Calculated properties

r²SCAN predicts that ordered Zn$_{0.5}$Hg$_{0.5}$PbO$_3$ (R3, #146) has a lowest optical phonon at the zone centre (negative if imaginary) of 53.72 cm⁻¹.

r²SCAN gives ordered Sn$_2$Sb$_{0.5}$As$_{2.5}$ (I4/mmm, #139) a states at the Fermi level per eV per atom of its element (Sn 5s) of 0.14, a states at the Fermi level per eV per atom of its element (Sn 5p) of 0.21, a states at the Fermi level per eV per atom of its element (Sb 5s) of 0.076, a states at the Fermi level per eV per atom of its element (Sb 5p) of 0.33, a states at the Fermi level per eV per atom of its element (As 4s) of 0.028 and a states at the Fermi level per eV per atom of its element (As 4p) of 0.29.

r²SCAN predicts that ordered Hf$_{0.5}$Zr$_{0.5}$Ni$_2$Al (P-6m2, #187) has a unscreened plasma energy of free electrons of 4.43 eV, a least unscreened plasma energy over polarisations of 3.69 eV, a lowest plasmon of 15.50 eV, a sunlight absorbed by an opaque piece of 48 %, a daylight through a 10 nm film of 30 % and a width of hyperbolic range of 0.00 eV.

HSE predicts that neutral antisite N on the P sublattice in In$_2$Al$_2$N$_3$P (Pm, #6) (32-atom simulation cell) has a density of states within about 0.4 eV of the Fermi level of 0.019 states/eV per atom.